Simulation summary

At the DFT (PBEsol) level, Lu2Co3Si5 in P4/mnc (remark: the magnetic order is undecided) shows a net magnetic moment of 0.08 μB/formula unit.

According to r²SCAN+rVV10, SnF2 in P4/mbm has a total magnetization per formula unit of 0.00 Bohr magnetons.

According to r2SCAN meta-GGA, URhB4 in Pbam (remark: the magnetic order is undecided) has a net moment of 0.00 μB/formula unit.

According to r²SCAN+rVV10, Ti2AlB2 in P-6m2 has a net magnetic moment of 0.00 μB per formula unit.

According to r²SCAN+U, YFeF6 in R-3 has a magnetic moment of 0.00 μB/formula unit.

At the r2SCAN meta-GGA level, Cd3(PO4)2 (cadmium phosphate) in P2_1/c shows a net magnetic moment of 0.00 μB per formula unit.

At the PBEsol+SOC level, UCuGa in P-62m (remark: another spin order may be lower) shows a total magnetic moment of 2.2 μB/formula unit.

According to DFT (PBE), ZnCdCu2F8 in Cccm (remark: another spin order may be lower) has a total spin moment of 2.00 μB/formula unit.

According to r2SCAN meta-GGA, SrAgInP2 in P3m1 has a magnetic moment per formula unit of 0.00 μB.

At the r²SCAN+rVV10 level, Rb3(NO2)Br2 in P1 shows a magnetic moment of 0.00 μB per formula unit.

According to r²SCAN+U, BaFe(PO4)2 in C2/m has a net moment per formula unit of 4.00 μB.

At the SOGGA level, FeNiTe in P-3m1 shows a magnetic moment per formula unit of 2.65 μB.